Calculations on TlInSe2 (space group I4/mcm) with PET-OMat-S (machine-learned potential) yield a unit cell volume of 477.6 Å³ and a number of formula units Z of 4.
Calculations on Li3Ca3SbP2 (space group No. 189) with DFT (PBE) yield a unit cell volume of 188.8 Å³ and a number of formula units Z of 1.
Calculations on ordered SrSe0.5Te0.5 (space group No. 129) with TM yield a unit cell volume (8 atoms) of 310.3 Å³.
With rVV10, we obtain for PbWSSe3 (space group No. 6) a unit cell volume of 154.7 Å³ and a number of formula units Z of 1.
With r2SCAN meta-GGA, we obtain for InAl2As2Sb (space group I-4m2) a unit cell volume (Z = 2) of 321.5 Å³ and a volume per atom of 26.80 Å³.
Calculations on Li2Mg2SbBi (space group No. 99) with HSE06 hybrid DFT yield a unit cell volume of 147.9 Å³, a number of formula units Z of 1 and a volume per atom of 24.64 Å³.
Calculations on the scandium silver selenide Sc2AgSe (space group No. 63) with r2SCAN meta-GGA yield a unit cell volume of 330.6 Å³ and a number of atoms in the cell of 16.
With r2SCAN meta-GGA, we obtain for ScPdPt2 intermetallic (space group No. 123) a unit cell volume (Z = 1) of 62.88 Å³.